- V5Ga2C3 (No. 166): r²SCAN interband ε2 (3 eV) 20, interband ε2 (5 eV) 14
- Ag4Se2S (No. 12): r²SCAN interband ε2 (0.5 eV) 6.4, interband ε2 (0.75 eV) 5.8, interband ε2 (1 eV) 6.5, interband ε2 (1.25 eV) 6.1, interband ε2 (1.5 eV) 6.0, interband ε2 (2 eV) 6.6
- Rh2PdIn3 (No. 123): r²SCAN interband ε2 (0.5 eV) 53, interband ε2 (0.75 eV) 42, interband ε2 (1 eV) 21, interband ε2 (1.25 eV) 14, interband ε2 (1.5 eV) 12, interband ε2 (2 eV) 11
- Sc4Cu3Ga16 (No. 123): r²SCAN interband ε2 (3 eV) 17, interband ε2 (5 eV) 8.3